First-principles data

TlYTeSe in R3m / r2SCAN meta-GGA / net magnetic moment: 0.00 μB/formula unit
Mn3Ba2Sb2O2 in I4/mmm / r2SCAN meta-GGA / net magnetic moment: 0.00 μB/formula unit
PbPtTi6 in Pm-3 / GGA-PBEsol / net magnetic moment: 0.00 μB/formula unit
CuNi in C2/m / DFT-LDA / net magnetic moment: 0.17 μB/formula unit
MgSnAsP in I212121 / r2SCAN+rVV10 / net magnetic moment: 0.00 μB/formula unit
MnGe2F6 in P2_1/c / r2SCAN+U / net magnetic moment: 0.00 μB/formula unit
Ta2SnCoO8 in Immm / r2SCAN+U / net magnetic moment: 0.00 μB/formula unit
CuMnHfSe4 in Imma / r2SCAN meta-GGA / net magnetic moment: 4.00 μB/formula unit
CoHf7Zr8O32 in I-42m / r2SCAN meta-GGA (remark: the magnetic order is undecided) / net magnetic moment: 5.00 μB/formula unit
Ga3Ti5O in P6_3/mcm / r2SCAN meta-GGA (remark: the magnetic order is undecided) / net magnetic moment: 0.00 μB/formula unit
K15O8 in F-43m / r2SCAN meta-GGA (remark: the magnetic order is undecided) / net magnetic moment: 1.00 μB/formula unit
Sn2Zn2Sb3As in C2 / r2SCAN+rVV10 / net magnetic moment: 0.00 μB/formula unit
Be2MgSe3 in Imm2 / r2SCAN+rVV10 / net magnetic moment: 0.00 μB/formula unit
kesterite ZnAg2GeSe4 / r2SCAN meta-GGA / net magnetic moment: 0.00 μB/formula unit
AgCu3 in P4/nmm / r2SCAN meta-GGA / net magnetic moment: 0.00 μB/formula unit
CoMo5Ta6 in Immm / r2SCAN meta-GGA / net magnetic moment: 0.00 μB/formula unit
orthorhombic MoO3 / r2SCAN+rVV10 / net magnetic moment: 0.00 μB/formula unit
PuICl in C2/m / r2SCAN+rVV10 / net magnetic moment: 6.0 μB/formula unit
InGaCuO4 in R3m / GGA-PBEsol / net magnetic moment: 1.01 μB/formula unit
Zn4HgTe5 in R3m / HSE06+D3 / net magnetic moment: 0.00 μB/formula unit
NiMn4C2As in P-6m2 / DFT-LDA (remark: another spin order may be lower) / net magnetic moment: 7.41 μB/formula unit
InTi5 in Cmmm / r2SCAN meta-GGA / net magnetic moment: 0.00 μB/formula unit
GaY2LaO6 in Pna2_1 / r2SCAN meta-GGA / net magnetic moment: 0.00 μB/formula unit
double perovskite ErBa2SbO6 / HSE06 hybrid DFT (remark: other calculations of this phase find no net moment) / net magnetic moment: 3.0 μB/formula unit
spinel MoNa2O4 / r2SCAN meta-GGA / net magnetic moment: 0.00 μB/formula unit
VNiO4 in Cmcm / PBE+U / net magnetic moment: 1.00 μB/formula unit
TlK3F4 in Fmm2 / r2SCAN meta-GGA / net magnetic moment: 0.00 μB/formula unit
Fe2PbO4 in Fd-3m / PBEsol+SOC (remark: not the ground state) / net magnetic moment: 8.92 μB/formula unit
VAlBe2O6 in P-1 / r2SCAN+U / net magnetic moment: 0.00 μB/formula unit
WNbO5 in P2/m / r2SCAN+U / net magnetic moment: 0.00 μB/formula unit
Li5Ge3 in P6_3/mcm / r2SCAN meta-GGA / net magnetic moment: 0.00 μB/formula unit
CsBOS in Cmc2_1 / r2SCAN+rVV10 / net magnetic moment: 0.00 μB/formula unit